Simulation summary

At the PBEsol level, AgGaPH [P3m1] (at the lattice parameters of KGaPH) (remark: without LO-TO splitting) shows a highest phonon wavenumber at q = 0 (without LO–TO splitting) of 1532 cm^-1.

At the PET-MAD-S 1.6 (machine-learned potential) level, zirconium titanium vanadium oxide (Zr₂Ti₃VO₂) [Imm2] (-1.2% [010] uniaxial strain) (remark: without LO-TO splitting) shows a highest phonon wavenumber at q = 0 (without LO–TO splitting) of 530 cm^-1.

According to r2SCAN, Y₄Au₃Cd intermetallic [P4/mmm] (at the lattice parameters of Y₄Au₃Zn) (remark: without LO-TO splitting) has a highest phonon wavenumber at q = 0 (without LO–TO splitting) of 184 cm^-1.

At the r2SCAN level, yttrium aluminum silicide (YAlSi₂) [P-3m1] (remark: without LO-TO splitting) shows a highest phonon wavenumber at q = 0 (without LO–TO splitting) of 396 cm^-1.

At the r2SCAN+U level, rubidium cobalt iron fluoride (RbCoFeF₆) [P-1] (remark: has imaginary modes; without LO-TO splitting) shows a highest phonon wavenumber at q = 0 (without LO–TO splitting) of 582 cm^-1.

According to r2SCAN+U, calcium vanadium oxide (Ca₂V₃O₈) [P6₃] (remark: without LO-TO splitting) has a highest phonon wavenumber at q = 0 (without LO–TO splitting) of 763 cm^-1.

According to PBEsol, Ta2Li [P21/m] (on the lattice of Ta2Cu) (remark: without LO-TO splitting) has a highest phonon wavenumber at q = 0 (without LO–TO splitting) of 499 cm^-1.

According to PBEsol, MnAlSn intermetallic [Pnma] ((001) plane strained biaxially by +1.6%, remaining dimensions unchanged) (remark: without LO-TO splitting) has a highest phonon wavenumber at q = 0 (without LO–TO splitting) of 363 cm^-1.